compound & symmetry & theory & correlation part of the cohesive energy [eV per atom] \\
\hline
chalcopyrite copper indium sulfide & I-42d, tetragonal & derived from AFQMC on cohesion (with the RPA's size correction) & 1.70 \\